DFT results

V2MoO8 in C2/m was studied in r2SCAN+SOC (remark: The undoped crystal's own electrons and holes change the coefficient by 10 μV/K or more up to 10²⁰ per cm³ at 300 K, up to 10²¹ at 600 K and up to 10²¹ at 900 K, and the second set's often at heavier doping and lower temperature too. Those values, of which some even have their sign reversed, hang on the gap, and on giving electrons and holes the same relaxation time. r2SCAN usually makes a gap too narrow), where its thermopower S (undoped, best-conducting direction, 300 K) equals -150 μV K⁻¹, its thermopower S (undoped, best-conducting direction, 600 K) equals -77 μV K⁻¹, its thermopower S (undoped, best-conducting direction, 900 K) equals -51 μV K⁻¹, its undoped Seebeck coefficient along the second-best conducting direction at 300 K equals -228 μV K⁻¹, its undoped Seebeck coefficient along the second-best conducting direction at 600 K equals -145 μV K⁻¹ and its undoped Seebeck coefficient along the second-best conducting direction at 900 K equals -117 μV K⁻¹.
Within r2SCAN+SOC, BaAgScS3 in P21/m (remark: The undoped crystal's own electrons and holes change the coefficient by 10 μV/K or more up to 10¹⁸ per cm³ at 900 K, and the second set's often at heavier doping and lower temperature too. Those values hang on the gap, and on giving electrons and holes the same relaxation time. r2SCAN usually makes a gap too narrow. HSE06 gives these bands a gap of 1.66 eV) is found to have an intrinsic Seebeck coefficient at 600 K of -268 μV K⁻¹ and an intrinsic Seebeck coefficient at 900 K of -225 μV K⁻¹.